DFT results

| Compound | Symmetry | Method | Permittivity at 633 nm (ε1) | Permittivity at 633 nm (ε2) |
|---|---|---|---|---|
| CaIn2Ga2 | I4/mmm | DFT (r2SCAN) | -1.7 | 36 |
| orthorhombic GaHfSi | Cmcm, #63 | DFT (r2SCAN) | 9.7 | 17 |
| cubic Ga12AuLa4 | Im-3m, #229 | DFT (r2SCAN) | -14 | 30 |
| Hf2RhPt | Cmcm | DFT (r2SCAN) | 2.3 | 20 |
| hexagonal Sn2In3AgCa3 | P-62m, #189 | DFT (r2SCAN) | -8.7 | 30 |
| orthorhombic SnRh6Mg5 | Cmmm, #65 | DFT (r2SCAN) | -5.1 | 15 |
| ZrRh2Ag | P4/mmm | DFT (r2SCAN) | 24 | 29 |
| La3Rh2Au2Ge4 | Immm | DFT (r2SCAN) | 4.4 | 16 |
| cubic Al3Np | Pm-3m, #221 | DFT (r2SCAN) | 4.8 | 24 |
| orthorhombic V6YGe6 | Immm, #71 | DFT (r2SCAN) | 3.6 | 16 |
| orthorhombic ordered SrSn0.25Si0.75 | Pmm2, #25 | DFT (r2SCAN) | 14 | 8.0 |
| tetragonal FeMo2V3 | P4/mmm, #123 | DFT (r2SCAN) | -1.7 | 31 |
| tetragonal Sn3IrLa | I4mm, #107 | DFT (r2SCAN) | 1.4 | 21 |
| rhombohedral Ir12CaB6 | R-3m, #166 | DFT (r2SCAN) | 2.7 | 28 |
| tetragonal CuIrSr2C | P4/mmm, #123 | DFT (r2SCAN) | -0.64 | 14 |
| monoclinic In3Rh2La2 | C2/m, #12 | DFT (r2SCAN) | 4.5 | 19 |
| hexagonal Zr5Sb3S | P63/mcm, #193 | DFT (r2SCAN) | -4.9 | 18 |
| La2Ni4Ge3Sb | P4mm | DFT (r2SCAN) | 1.0 | 14 |
| cubic Ni21W2B6 | Fm-3m, #225 | DFT (r2SCAN) | -3.6 | 26 |
| cubic ReLaBa2O6 | Fm-3m, #225 | DFT (r2SCAN) | 4.3 | 0.04 |
| La2Rh3ZnGe4 | P-4m2 | DFT (r2SCAN) | -2.7 | 12 |
| tetragonal Ga4AuPt3Ba2 | P-4m2, #115 | DFT (r2SCAN) | -11 | 15 |
| MgIn4Ga4 | I4/mmm | DFT (r2SCAN) | -48 | 19 |
| hexagonal Hg2Sr | P6/mmm, #191 | DFT (r2SCAN) | -9.3 | 14 |
| tetragonal Zn9Rh2Sr | I41/amd, #141 | DFT (r2SCAN) | -7.8 | 16 |